First-principles data

Formula & Space group & Theory & Cell volume per atom [Å3/atom] \\
\hline
SrZrAsPO8 & Cm & DFT-PBEsol & 14.4 \\